[r2SCAN] Cd4ZnSTe4 (No. 160): unit cell volume (hexagonal axes) = 954.2 Å³, number of atoms in the cell = 30
[r2SCAN+U+rVV10] CoWO3(SeO4) (No. 14): unit cell volume (80 atoms) = 1000 Å³
[r2SCAN+rVV10+SOC] LaCuAuGe2 (I-4m2): unit cell volume (10 atoms) = 192.1 Å³
[SCAN] fluorite CaF2: unit cell volume (12 atoms) = 159.2 Å³
[r2SCAN+D3(BJ)-ATM] BaCaOS (No. 186): volume of the unit cell (8 atoms) = 205.2 Å³
[PET-OMat-S (machine-learned potential)] Te2V2O9 (No. 43): cell volume V (Z = 8) = 1459 Å³
[PBEsol] Co2Cu3Al2 (No. 160): unit cell volume (hexagonal axes, Z = 3) = 251.7 Å³, volume per atom = 11.99 Å³
[r2SCAN] Sc3CuAu2Al3 (No. 189): conventional cell volume (9 atoms) = 159.2 Å³, volume per atom = 17.69 Å³
[PBE+U] α-Pb3V2O8: conventional cell volume = 415.2 Å³, number of atoms in the cell = 26, volume per atom = 15.97 Å³
[PBEsol] body-centered tetragonal In: unit cell volume (2 atoms) = 51.51 Å³, volume per atom = 25.75 Å³
[PBE+D3(BJ)] MgSnO2 (No. 25): conventional cell volume (Z = 4) = 259.8 Å³
[r2SCAN] Cs4UO2(PO4)2 (No. 137): unit cell volume (Z = 2) = 664.4 Å³
[r2SCAN+rVV10] MnVF4 (No. 65): unit-cell volume = 150.5 Å³, number of atoms in the cell = 12
[HSE06] D024 TiPd3: conventional cell volume (Z = 4) = 234.7 Å³, volume per atom = 14.67 Å³
[PBEsol] In2GaAlN4 (No. 160): unit cell volume (hexagonal axes) = 315.4 Å³, number of formula units Z = 3
[r2SCAN+D3(BJ)-ATM] LiI (No. 194): cell volume (Z = 2) = 125.2 Å³